First-principles data

With r²SCAN, we obtain for Mg₂ZrIn₃ [Cmmm] a unit cell volume of 260.5 Å³ and a number of formula units Z of 2.
Calculations on Cu7O4(AsO4)F4 [Fdd2] with r²SCAN yield a unit cell volume of 3411 Å³ and a number of formula units Z of 16.
Calculations on Sr₂SBr₂ [P6₃mc] with r²SCAN yield a unit cell volume (10 atoms) of 337.6 Å³.
Calculations on magnesium chromate [Cmcm] with GGA-PBEsol yield a unit cell volume (24 atoms) of 290.1 Å³.
With r²SCAN+rVV10, we obtain for Rb₃KI₄ [Pm3̄m] a unit cell volume of 379.3 Å³, a number of formula units Z of 1 and a volume per atom of 47.41 Å³.
With HSE, we obtain for Mg4Pt3AuGa2 [C2] a unit cell volume of 356.6 Å³, a number of atoms in the cell of 20 and a volume per atom of 17.83 Å³.
With r²SCAN+rVV10, we obtain for ordered LaAgZn₀.₅Cd₀.₅ [P3̄m1] a unit cell volume (12 atoms) of 287.9 Å³ and a volume per atom of 23.99 Å³.
Calculations on Al₃AsSb₂ [Imm2] with r²SCAN yield a unit cell volume (12 atoms) of 326.0 Å³.
Calculations on InGaPAs [Pmn2₁] with RPBE yield a unit cell volume of 206.5 Å³, a number of formula units Z of 2 and a volume per atom of 25.82 Å³.
Calculations on Lu2CuAl3 [Cm] with GGA-PBEsol yield a unit cell volume (Z = 2) of 224.2 Å³.
With AM05, we obtain for BaAgCuSb₂ [P4/nmm] a unit cell volume of 242.4 Å³ and a number of atoms in the cell of 10.
Calculations on HfPd₅ [F4̄3m] with GGA-PBEsol yield a unit cell volume of 377.7 Å³ and a number of formula units Z of 4.